Task: estimate the r²SCAN result for rhombohedral Ti3Al4C6 (space group R-3m, #166).
Answer: optical absorption per unit volume of a small spherical particle in water between 400 and 700 nm 12 μm²/μm³ and optical absorption per unit volume of a small spherical particle in water between 700 and 1350 nm 7.9 μm²/μm³

Q: What does r²SCAN give for orthorhombic Hf2ZrNi2AuZn3 (space group Amm2, #38)?
A: The optical absorption per unit volume of a small spherical particle in water between 400 and 700 nm is 13 μm²/μm³ and the optical absorption per unit volume of a small spherical particle in water between 700 and 1350 nm is 5.5 μm²/μm³.

Task: estimate the r2SCAN+rVV10 result for orthorhombic Sr6RhIr (space group Amm2, #38).
Answer: optical absorption per unit volume of a small spherical particle in water between 400 and 700 nm 29 μm²/μm³ and optical absorption per unit volume of a small spherical particle in water between 700 and 1350 nm 8.1 μm²/μm³

Task: estimate the r²SCAN result for HfGaGe (space group Cmcm).
Answer: optical absorption per unit volume of a small spherical particle in water between 400 and 700 nm 9.5 μm²/μm³ and optical absorption per unit volume of a small spherical particle in water between 700 and 1350 nm 6.1 μm²/μm³

Q: What does r²SCAN give for TaVMn2 (space group Pmma)?
A: The optical absorption per unit volume of a small spherical particle in water between 400 and 700 nm is 8.9 μm²/μm³ and the optical absorption per unit volume of a small spherical particle in water between 700 and 1350 nm is 4.4 μm²/μm³.

Task: estimate the r²SCAN result for monoclinic Sc3Ir2Ga4 (space group C2/m, #12).
Answer: optical absorption per unit volume of a small spherical particle in water between 400 and 700 nm 14 μm²/μm³ and optical absorption per unit volume of a small spherical particle in water between 700 and 1350 nm 6.0 μm²/μm³

Task: estimate the r²SCAN result for tetragonal Sr2Mg3AlSn4 (space group P-4m2, #115).
Answer: optical absorption per unit volume of a small spherical particle in water between 400 and 700 nm 10 μm²/μm³ and optical absorption per unit volume of a small spherical particle in water between 700 and 1350 nm 7.0 μm²/μm³

Q: What does r²SCAN give for WAlSi (space group Fdd2)?
A: The optical absorption per unit volume of a small spherical particle in water between 400 and 700 nm is 8.1 μm²/μm³ and the optical absorption per unit volume of a small spherical particle in water between 700 and 1350 nm is 2.5 μm²/μm³.

Task: estimate the r²SCAN result for orthorhombic SrPdGa2Ge (space group Cmcm, #63).
Answer: optical absorption per unit volume of a small spherical particle in water between 400 and 700 nm 17 μm²/μm³ and optical absorption per unit volume of a small spherical particle in water between 700 and 1350 nm 5.7 μm²/μm³

Q: What does r²SCAN give for tetragonal ScNi2Pd (space group P4/mmm, #123)?
A: The optical absorption per unit volume of a small spherical particle in water between 400 and 700 nm is 10 μm²/μm³ and the optical absorption per unit volume of a small spherical particle in water between 700 and 1350 nm is 3.3 μm²/μm³.

Q: What does r²SCAN give for orthorhombic Mg3IrAg2 (space group Cmmm, #65)?
A: The optical absorption per unit volume of a small spherical particle in water between 400 and 700 nm is 22 μm²/μm³ and the optical absorption per unit volume of a small spherical particle in water between 700 and 1350 nm is 3.2 μm²/μm³.

Task: estimate the r²SCAN result for La2RuRh3Ge4 (space group P-4m2).
Answer: optical absorption per unit volume of a small spherical particle in water between 400 and 700 nm 17 μm²/μm³ and optical absorption per unit volume of a small spherical particle in water between 700 and 1350 nm 7.0 μm²/μm³

Task: estimate the r²SCAN result for tetragonal PuCoBC (space group P4/nmm, #129).
Answer: optical absorption per unit volume of a small spherical particle in water between 400 and 700 nm 16 μm²/μm³ and optical absorption per unit volume of a small spherical particle in water between 700 and 1350 nm 4.6 μm²/μm³

Q: What does r²SCAN give for tetragonal Y2Pt4Ge3Sb (space group P-4m2, #115)?
A: The optical absorption per unit volume of a small spherical particle in water between 400 and 700 nm is 18 μm²/μm³ and the optical absorption per unit volume of a small spherical particle in water between 700 and 1350 nm is 7.0 μm²/μm³.

Q: What does r²SCAN give for tetragonal PtCuIn (space group P4/nmm, #129)?
A: The optical absorption per unit volume of a small spherical particle in water between 400 and 700 nm is 24 μm²/μm³ and the optical absorption per unit volume of a small spherical particle in water between 700 and 1350 nm is 2.0 μm²/μm³.

Q: What does r²SCAN give for MgMoFe4 (space group F-43m)?
A: The optical absorption per unit volume of a small spherical particle in water between 400 and 700 nm is 11 μm²/μm³ and the optical absorption per unit volume of a small spherical particle in water between 700 and 1350 nm is 4.1 μm²/μm³.